First-principles data

Q: What does r2SCAN give for BFH2Mg3O5 [Pm, monoclinic]?
A: The formation energy relative to the convex hull is 0.0 meV per atom, the cohesive energy per atom is 5.18 eV per atom and the crystallographic density D_x is 2.84 g/cm³.

Task: estimate the r2SCAN result for BiBrMgS2 [C2/m, monoclinic].
Answer: formation energy relative to the convex hull 0.0 meV per atom, cohesive energy per atom 3.33 eV per atom, crystallographic density D_x 5.20 g/cm³ and energy of formation including the spin-orbit interaction -1.025 eV per atom

Q: What does r²SCAN+rVV10 give for the In-Ga-Bi compound In3GaBi4 [P-43m, cubic]?
A: The crystallographic density D_x is 8.02 g/cm³, the formation energy with respect to competing phases is 85 meV per atom, the cohesive energy per atom is 2.59 eV per atom and the electronic DOS g(E_F) is 0.55 per eV per atom.

Task: estimate the r²SCAN + spin-orbit coupling result for beta-ITe [C2/m, monoclinic] (remark: The undoped crystal's own electrons and holes change the coefficient by 10 μV/K or more up to 10¹⁸ per cm³ at 600 K and up to 10¹⁹ at 900 K, and the second set's often at heavier doping and lower temperature too. Those values, of which some even have their sign reversed, hang on the gap, and on giving electrons and holes the same relaxation time. r2SCAN usually makes a gap too narrow).
Answer: n_i at 600 K 1e+17 per cm³ and n_i at 900 K 2.2e+18 per cm³

Task: estimate the r2SCAN result for As3Ge2Zn [Cc, monoclinic].
Answer: Zn 3d PDOS per atom integrated over occupied states 10, DOS-weighted average of E − E_F over occupied Zn 3d states -7.90 eV, Ge 4s PDOS per atom integrated over occupied states 1.5, DOS-weighted average of E − E_F over occupied Ge 4s states -9.72 eV, Ge 4p PDOS per atom integrated over occupied states 2.4 and As 4s PDOS per atom integrated over occupied states 1.7

Q: What does r2SCAN give for 3R-La2Ni7 (0001) (La termination above 3 Ni)?
A: The vacuum work function is 2.23 eV.

Task: estimate the r²SCAN+rVV10 result for C18H20N2NiO4 [P-1, triclinic].
Answer: elastic stiffness constant C45 -0.5 GPa, elastic stiffness constant C46 -3.3 GPa and elastic stiffness constant C56 0.9 GPa

Task: estimate the r2SCAN result for YRu4Sb12 (yttrium ruthenium antimonide) [Im-3, cubic].
Answer: perceptual lightness L* 76, color coordinate a* -2, colour coordinate b* -4 and chroma C* 4

Task: estimate the r2SCAN result for TiTaN (titanium tantalum nitride) [P2/m, monoclinic].
Answer: crystallographic density D_x 10.59 g/cm³, formation energy with respect to competing phases 48 meV per atom, cohesive energy per atom 7.07 eV per atom and electronic DOS g(E_F) 0.30 per eV per atom

Task: estimate the PBEsol result for Re(Mg) in rock salt MgO (1 in 27).
Answer: net magnetic moment of the simulation cell (spin only) 1 μ_B and largest atomic spin magnetic moment 0.585 μ_B

Q: What does r2SCAN give for CmVO4 [I4_1/amd, tetragonal]?
A: The density-of-states mass of conduction electrons is 1.2 m_e, the electron effective density of states (Nc) at 300 K is 3.5e+19 per cm³, the splitting between the lowest CB and the next like-spin CB is 0.53 eV, the hole mass is 10 m_e, the hole DOS mass m_dh is 13 m_e and the N_v at 300 K is 1.2e+21 per cm³.

Task: estimate the r2SCAN result for the Ag-Au compound Ag7Au3 [C2/m, monoclinic].
Answer: density of states at the Fermi level with spin-orbit coupling 0.25 per eV per atom

Task: estimate the r²SCAN+rVV10 with HSE06 band edges result for interstitial H in HgCd3Se4 [P-43m] (in the growth that favours it most).
Answer: energy of defect formation with the Fermi level at the gap centre 1.08 eV

Task: estimate the r2SCAN result for neutral Cr(Ni) (site 2 of 3) in Cr-Rh-Ni compound CrRh2Ni5 [Pbam, orthorhombic] (32-atom cell).
Answer: average outward displacement of the defect's nearest neighbors -0.013 Å and largest atomic shift in the host crystal 0.047 Å

Task: estimate the r2SCAN result for MgZnPtO4 (magnesium zinc platinum oxide) [Imma, orthorhombic].
Answer: largest principal value of the r2SCAN BTE lattice thermal conductivity tensor at 300 K 49.27 W m⁻¹ K⁻¹

Q: What does r2SCAN give for C4F2O2Tl [P-1, triclinic]?
A: The density-of-states mass of conduction electrons is 1.4 m_e, the electron effective density of states (Nc) at 300 K is 3.9e+19 per cm³, the gap to the next-higher conduction band is 0.79 eV, the hole mass is 3.7 m_e, the hole DOS mass m_dh is 4.9 m_e and the N_v at 300 K is 2.7e+20 per cm³.